DFT results

* orthorhombic YRhGa (210) surface (Pnma, No. 62): DFT (r2SCAN) work function 3.6 eV
* cubic BaHg (100) surface (Pm-3m, No. 221), terminated by Hg over Ba: DFT (r2SCAN) work function 3.6 eV
* A15 Nb3Rh (110) surface, terminated by Nb over Nb and Rh: DFT (r2SCAN) work function 4.0 eV
* ScRu2Bi, slab cut parallel to the (110) plane, about 9 Å thick: optPBE-vdW work function 4.2 eV
* LaZn2GaAl (Imm2), (001) surface, ending in half a plane of La over Zn: DFT (r2SCAN) work function 2.2 eV
* orthorhombic Rh2B (100) surface (Pnma, No. 62), terminated by B over Rh: DFT (r2SCAN) work function 5.1 eV
* MgNbCo2 (Fm-3m), (110) surface, 8.4 Å film: HISS work function 4.4 eV
* rhombohedral Li2SrCu2P2 (0001) surface (R-3m, No. 166): DFT (r2SCAN) work function 2.1 eV
* LuHCl, O at the H position in a sheet, 1 in 8: DFT (PBEsol) (remark: doubtful) work function 3.7 eV
* PdSn2 (I41/acd), (116) surface, ending in Sn over 2 Sn: DFT (r2SCAN) work function 4.4 eV
* hexagonal BaCuP (0001) surface (P6_3/mmc, No. 194), terminated by a half layer of Ba over CuP: DFT (r2SCAN) work function 1.7 eV
* tetragonal Fe2Rh3Pd (103) surface (P4/mmm, No. 123): DFT (r2SCAN) work function 4.8 eV
* cubic europium difluoride (110) surface (Fm-3m, No. 225), terminated by EuF2 over EuF2: DFT (r2SCAN) work function 1.8 eV
* IrRh (Pmmn), (001) surface, 10.8 Å film: DFT (r2SCAN) work function 4.4 eV
* CaCuP2, (100) film, about 10 Å thick (on the ordered crystal's own axes): DFT (r2SCAN) work function 3.9 eV
* monoclinic Ca2Au2InAl3 (001) surface (Cm, No. 8), terminated by a half layer of Al over CaAu: DFT (r2SCAN) work function 3.6 eV
* monoclinic Ba3LaO4 (010) surface (C2/m, No. 12), 9.4 Å film: r2SCAN+D3(BJ)-ATM work function 2.5 eV
* orthorhombic MgY3Ir3Zn2 (010) surface (Amm2, No. 38), 6.1 Å film: DFT (r2SCAN) work function 3.1 eV
* UCo4B (P6/mmm), (0001) surface, ending in 3 Co over UB2: DFT (r2SCAN) work function 4.5 eV
* tetragonal SrPt2GaGe (100) surface (P4/nmm, No. 129), 8.6 Å film: hybrid DFT (HSE06) work function 3.6 eV
* half-Heusler TiRhSb (100) surface, terminated by a half layer of Rh over TiSb: DFT (r2SCAN) work function 3.8 eV
* cubic Laves phase NpOs2 (111) surface, terminated by 3 Os over Np: DFT (r2SCAN) work function 5.1 eV
* orthorhombic BaNb8O14 (110) surface (Pbam, No. 55), terminated by Nb over 2 O: DFT (r2SCAN) work function 4.3 eV
* tetragonal Mg2ZnIn (100) surface (P4/mmm, No. 123), terminated by ZnIn over 2 Mg: DFT (r2SCAN) work function 4.1 eV